{"formula": "CsHgInF6", "sg": "Imma", "xc": "r2SCAN+SOC", "SOC-corrected r2SCAN band gap [eV]": 2.57}
{"formula": "CdH2Se2O8", "sg": "P21/c, No. 14", "xc": "r2SCAN+SOC", "SOC-corrected r2SCAN band gap [eV]": 3.63}
{"formula": "Sr4Rh2ZrO9", "sg": "P321, No. 150", "xc": "r2SCAN+SOC", "SOC-corrected r2SCAN band gap [eV]": 2.33}
{"formula": "LiH6I", "sg": "Immm, No. 71", "xc": "r2SCAN+SOC", "SOC-corrected r2SCAN band gap [eV]": 5.15}